Mg3Cd2O5 (space group P4/nmm); r2SCAN; magnetic moment 0.00 μB per formula unit
X2-yttrium monosilicate (space group C2/c); r2SCAN; magnetic moment 0.00 μB per formula unit
InGa2TiP4 (space group P-42m); HLE17 (remark: another spin order may be lower); magnetic moment 1.00 μB per formula unit
orthorhombic silicon diselenide; r2SCAN+D4; magnetic moment 0.00 μB per formula unit
LaFe2PaO8 (space group I-4m2); r2SCAN+U; magnetic moment 0.00 μB per formula unit
BeWN2 (space group R3m); r2SCAN; magnetic moment 0.00 μB per formula unit
MgNi5As4 (space group Pmmn); r2SCAN+rVV10; magnetic moment 0.00 μB per formula unit
LaAlSn (space group Cmcm); r2SCAN; magnetic moment 0.00 μB per formula unit
Na3Gd(CO3)3 (space group Ama2); r2SCAN; magnetic moment 7.00 μB per formula unit
Li4VO4F (space group P-1); r2SCAN; magnetic moment 0.00 μB per formula unit
Ag2ZnGeTe4 (space group I-4); HSE06+D3; magnetic moment 0.00 μB per formula unit
Cs2LiCoF6 (space group P-3m1); r2SCAN (remark: other calculations of this phase find no net moment); magnetic moment 4.0 μB per formula unit
Fe5RhPt4 (space group Pmmm); r2SCAN; magnetic moment 0.00 μB per formula unit
CoWP (space group Pnma); PBE; magnetic moment 0.00 μB per formula unit
Cu6AmO8Cl (space group Fm-3m); r2SCAN+U; magnetic moment 4.0 μB per formula unit
O1-cobalt dioxide (space group P-3m1); r2SCAN (remark: the magnetic order is undecided); magnetic moment 0.00 μB per formula unit
Ba3Cu2O4F2 (space group I4/mmm); r2SCAN+U; magnetic moment 0.00 μB per formula unit
RhPd8Ag2 (space group C2/m); r2SCAN; magnetic moment 3.97 μB per formula unit
Sn8W8O33 (space group P1); r2SCAN+U; magnetic moment 0.00 μB per formula unit
ThFe2Ge2 (space group I4/mmm); r2SCAN; magnetic moment 0.00 μB per formula unit
CuAlGeS4 (space group I-4); r2SCAN+rVV10; magnetic moment 0.00 μB per formula unit
Zr2AlSb2 (space group P-4c2); r2SCAN+rVV10; magnetic moment 1.11 μB per formula unit
Sr2Pa2O7 (space group Fd-3m); r2SCAN; magnetic moment 0.00 μB per formula unit
MnCo6 (space group Cmcm); LDA (remark: doubtful; another spin order may be lower); magnetic moment 5.70 μB per formula unit
W2Ru7Co3 (space group Pm); r2SCAN (remark: another spin order may be lower); magnetic moment 3.13 μB per formula unit
V4FeGe3 (space group I4/mcm); r2SCAN; magnetic moment 2.87 μB per formula unit
NiRhF6 (space group P-3); OFR2 (remark: another spin order may be lower); magnetic moment 1.66 μB per formula unit
TiMnFePt (space group F-43m); PBEsol+SOC (remark: another spin order may be lower); magnetic moment 4.93 μB per formula unit
Mn2Te3O8 (space group C2/c); r2SCAN+U; magnetic moment 0.00 μB per formula unit
La2MnRhO6 (space group P21/c); PBE; magnetic moment 4.0 μB per formula unit
Mg2CrP2O9 (space group Iba2); r2SCAN (remark: another spin order may be lower); magnetic moment 2.00 μB per formula unit
GdZnPO (space group R-3m); MS2 (remark: other calculations of this phase find no net moment); magnetic moment 7.0 μB per formula unit